crystal; space group; method; result
hexagonal perovskite Ba₅Nb₄O₁₅; -; DFT-r2SCAN; "depth of the self-trapped electron's level 0.93 eV; electron self-trapping energy 0.30 eV; depth of the level of an electron self-trapped on Ba 0.00 eV"
Sc₂TiO₅; Cmc2₁, #36; DFT-r2SCAN; "depth of the self-trapped electron's level 1.44 eV; electron self-trapping energy 0.58 eV; self-trapping energy of an electron on a metal or metalloid 0.58 eV"
CaFe2O4-type strontium yttrium oxide; -; DFT-r2SCAN; "depth of the self-trapped electron's level 0.98 eV; electron self-trapping energy 0.01 eV; depth of the level of an electron self-trapped on Y 0.98 eV"